K3Cu3P2 (R-3m) / r²SCAN / cell volume V (hexagonal axes, Z = 3) 555.1 Å³
orthorhombic BaGe6Pt2Sr (Amm2) / PET-MAD-S 1.6 (machine-learned potential) / cell volume V 423.3 Å³ / number of atoms in the cell 20
monoclinic Ge2MoNbSi6W2 (Pm) / GGA-PBEsol / cell volume V (12 atoms) 167.9 Å³
rhombohedral Cl2InTl (R-3m) / r2SCAN+rVV10 / cell volume V (hexagonal axes, Z = 3) 382.6 Å³
monoclinic CdO4Zn3 (Pm) / GGA-PBE / cell volume V 107.7 Å³ / number of formula units Z 1
K4V2O7 (C2/m) / r²SCAN / cell volume V (Z = 2) 451.4 Å³ / volume per atom 17.36 Å³
hexagonal CoGaHf (P-62m) / r²SCAN / cell volume V (Z = 3) 135.7 Å³
tetragonal AuGa3Sc4 (P4/mmm) / HSE / cell volume V 153.0 Å³ / number of atoms in the cell 8 / volume per atom 19.13 Å³